First-principles data

Ta5GaB2 in I4/mcm was studied in DFT-r2SCAN, where its 11 component of the elastic stiffness tensor in Voigt notation equals 461 GPa, its 12 component of the elastic stiffness tensor in Voigt notation equals 121 GPa, its 13 component of the elastic stiffness tensor in Voigt notation equals 144 GPa, its 33 component of the elastic stiffness tensor in Voigt notation equals 390 GPa, its 44 component of the elastic stiffness tensor in Voigt notation equals 168 GPa and its 66 component of the elastic stiffness tensor in Voigt notation equals 148 GPa. PdCu4Al5 in P4/mmm was studied in DFT-r2SCAN, where its 11 component of the elastic stiffness tensor in Voigt notation equals 152 GPa, its 12 component of the elastic stiffness tensor in Voigt notation equals 123 GPa, its 13 component of the elastic stiffness tensor in Voigt notation equals 130 GPa, its 33 component of the elastic stiffness tensor in Voigt notation equals 203 GPa, its 44 component of the elastic stiffness tensor in Voigt notation equals 109 GPa and its 66 component of the elastic stiffness tensor in Voigt notation equals 51.6 GPa. BaO2 in C2/c was studied in DFT-r2SCAN, where its 46 component of the elastic stiffness tensor in Voigt notation equals 6.8 GPa. In4Rh2CaBa in Amm2 was studied in DFT-r2SCAN, where its 11 component of the elastic stiffness tensor in Voigt notation equals 94.5 GPa, its 12 component of the elastic stiffness tensor in Voigt notation equals 75.7 GPa, its 13 component of the elastic stiffness tensor in Voigt notation equals 34.0 GPa, its 22 component of the elastic stiffness tensor in Voigt notation equals 90.0 GPa, its 23 component of the elastic stiffness tensor in Voigt notation equals 37.7 GPa and its 33 component of the elastic stiffness tensor in Voigt notation equals 64.4 GPa. Within DFT-r2SCAN, Au3Cu2Pd3 in Immm is found to have a 11 component of the elastic stiffness tensor in Voigt notation of 218 GPa, a 12 component of the elastic stiffness tensor in Voigt notation of 141 GPa, a 13 component of the elastic stiffness tensor in Voigt notation of 158 GPa, a 22 component of the elastic stiffness tensor in Voigt notation of 218 GPa, a 23 component of the elastic stiffness tensor in Voigt notation of 143 GPa and a 33 component of the elastic stiffness tensor in Voigt notation of 196 GPa. Within DFT-r2SCAN, CaCuScSeS2 in Cmcm (remark: elastically unstable) is found to have a 44 component of the elastic stiffness tensor in Voigt notation of -14.4 GPa, a 55 component of the elastic stiffness tensor in Voigt notation of 36.6 GPa and a 66 component of the elastic stiffness tensor in Voigt notation of 43.4 GPa. Within DFT-r2SCAN, K2LiInMo3O12 in P21 is found to have a 46 component of the elastic stiffness tensor in Voigt notation of 6.8 GPa. Within DFT-r2SCAN, CuNb2Sb3 in P-4m2 is found to have a 11 component of the elastic stiffness tensor in Voigt notation of 200 GPa, a 12 component of the elastic stiffness tensor in Voigt notation of 97.5 GPa, a 13 component of the elastic stiffness tensor in Voigt notation of 81.2 GPa, a 33 component of the elastic stiffness tensor in Voigt notation of 237 GPa, a 44 component of the elastic stiffness tensor in Voigt notation of 82.0 GPa and a 66 component of the elastic stiffness tensor in Voigt notation of 120 GPa. NiV2O10P2 in P21/c was studied in r2SCAN+U, where its 44 component of the elastic stiffness tensor in Voigt notation equals 77.9 GPa, its 55 component of the elastic stiffness tensor in Voigt notation equals 69.3 GPa, its 66 component of the elastic stiffness tensor in Voigt notation equals 79.1 GPa, its 15 component of the elastic stiffness tensor in Voigt notation equals 40.4 GPa, its 25 component of the elastic stiffness tensor in Voigt notation equals 4.7 GPa and its 35 component of the elastic stiffness tensor in Voigt notation equals 36.0 GPa. EuKPSe4 in P21/m was studied in r2SCAN+rVV10, where its 44 component of the elastic stiffness tensor in Voigt notation equals 11.8 GPa, its 55 component of the elastic stiffness tensor in Voigt notation equals 13.2 GPa, its 66 component of the elastic stiffness tensor in Voigt notation equals 3.3 GPa, its 15 component of the elastic stiffness tensor in Voigt notation equals -10.0 GPa, its 25 component of the elastic stiffness tensor in Voigt notation equals 0.8 GPa and its 35 component of the elastic stiffness tensor in Voigt notation equals 2.6 GPa. Within r2SCAN+rVV10, SnMnLa2Se5 in Cmc21 is found to have a 11 component of the elastic stiffness tensor in Voigt notation of 96.5 GPa, a 12 component of the elastic stiffness tensor in Voigt notation of 38.7 GPa, a 13 component of the elastic stiffness tensor in Voigt notation of 49.7 GPa, a 22 component of the elastic stiffness tensor in Voigt notation of 95.9 GPa, a 23 component of the elastic stiffness tensor in Voigt notation of 34.9 GPa and a 33 component of the elastic stiffness tensor in Voigt notation of 84.2 GPa. Within r2SCAN+rVV10, AlGaMgTeSe3 in P1 is found to have a 24 component of the elastic stiffness tensor in Voigt notation of -4.8 GPa, a 25 component of the elastic stiffness tensor in Voigt notation of -1.5 GPa, a 26 component of the elastic stiffness tensor in Voigt notation of 0.8 GPa, a 34 component of the elastic stiffness tensor in Voigt notation of -3.0 GPa, a 35 component of the elastic stiffness tensor in Voigt notation of -3.7 GPa and a 36 component of the elastic stiffness tensor in Voigt notation of 0.3 GPa. Within DFT-r2SCAN, AgSbS2 in Pnma is found to have a 44 component of the elastic stiffness tensor in Voigt notation of 11.7 GPa, a 55 component of the elastic stiffness tensor in Voigt notation of 7.3 GPa and a 66 component of the elastic stiffness tensor in Voigt notation of 14.9 GPa. Within DFT-r2SCAN, Mo2YSiC in Cmcm is found to have a 11 component of the elastic stiffness tensor in Voigt notation of 188 GPa, a 12 component of the elastic stiffness tensor in Voigt notation of 164 GPa, a 13 component of the elastic stiffness tensor in Voigt notation of 121 GPa, a 22 component of the elastic stiffness tensor in Voigt notation of 324 GPa, a 23 component of the elastic stiffness tensor in Voigt notation of 140 GPa and a 33 component of the elastic stiffness tensor in Voigt notation of 299 GPa. Within DFT-r2SCAN, Zr5Sc2O13 in R3 is found to have a 15 component of the elastic stiffness tensor in Voigt notation of -24.1 GPa. Within DFT-r2SCAN, Hf3SiO8 in P-43m is found to have a 11 component of the elastic stiffness tensor in Voigt notation of 412 GPa, a 12 component of the elastic stiffness tensor in Voigt notation of 174 GPa and a 44 component of the elastic stiffness tensor in Voigt notation of 87.6 GPa. FeCu2AsO6 in P1 was studied in r2SCAN+U, where its 44 component of the elastic stiffness tensor in Voigt notation equals 50.8 GPa, its 55 component of the elastic stiffness tensor in Voigt notation equals 67.8 GPa, its 66 component of the elastic stiffness tensor in Voigt notation equals 65.1 GPa, its 14 component of the elastic stiffness tensor in Voigt notation equals 24.6 GPa, its 15 component of the elastic stiffness tensor in Voigt notation equals 10.3 GPa and its 16 component of the elastic stiffness tensor in Voigt notation equals -4.7 GPa. CaZn3V4O12 in P-1 was studied in r2SCAN+U, where its 24 component of the elastic stiffness tensor in Voigt notation equals 4.7 GPa, its 25 component of the elastic stiffness tensor in Voigt notation equals -11.4 GPa, its 26 component of the elastic stiffness tensor in Voigt notation equals 22.2 GPa, its 34 component of the elastic stiffness tensor in Voigt notation equals 0.2 GPa, its 35 component of the elastic stiffness tensor in Voigt notation equals 6.7 GPa and its 36 component of the elastic stiffness tensor in Voigt notation equals -19.7 GPa. Within r2SCAN+U, CaCo4O8 in C2/m is found to have a 46 component of the elastic stiffness tensor in Voigt notation of 17.6 GPa. Ga2PdLa8 in C2/m was studied in DFT-r2SCAN, where its 11 component of the elastic stiffness tensor in Voigt notation equals 49.3 GPa, its 12 component of the elastic stiffness tensor in Voigt notation equals 31.7 GPa, its 13 component of the elastic stiffness tensor in Voigt notation equals 25.9 GPa, its 22 component of the elastic stiffness tensor in Voigt notation equals 66.1 GPa, its 23 component of the elastic stiffness tensor in Voigt notation equals 37.7 GPa and its 33 component of the elastic stiffness tensor in Voigt notation equals 54.9 GPa. Within DFT-r2SCAN, ZnPt3Rh in Cmcm is found to have a 44 component of the elastic stiffness tensor in Voigt notation of 86.7 GPa, a 55 component of the elastic stiffness tensor in Voigt notation of 121 GPa and a 66 component of the elastic stiffness tensor in Voigt notation of 110 GPa. Co4YB4 in P42/n was studied in DFT-r2SCAN, where its 11 component of the elastic stiffness tensor in Voigt notation equals 362 GPa, its 12 component of the elastic stiffness tensor in Voigt notation equals 165 GPa, its 13 component of the elastic stiffness tensor in Voigt notation equals 120 GPa, its 33 component of the elastic stiffness tensor in Voigt notation equals 487 GPa, its 44 component of the elastic stiffness tensor in Voigt notation equals 112 GPa and its 66 component of the elastic stiffness tensor in Voigt notation equals 142 GPa. Within DFT-r2SCAN, Al2Ga2Ca2Sr in R-3m is found to have a 11 component of the elastic stiffness tensor in Voigt notation of 105 GPa, a 12 component of the elastic stiffness tensor in Voigt notation of 17.3 GPa, a 13 component of the elastic stiffness tensor in Voigt notation of 21.8 GPa, a 33 component of the elastic stiffness tensor in Voigt notation of 24.3 GPa, a 44 component of the elastic stiffness tensor in Voigt notation of 26.7 GPa and a 14 component of the elastic stiffness tensor in Voigt notation of 2.6 GPa. Y3Se2S2 in C2/m was studied in r2SCAN+rVV10, where its 46 component of the elastic stiffness tensor in Voigt notation equals -9.7 GPa.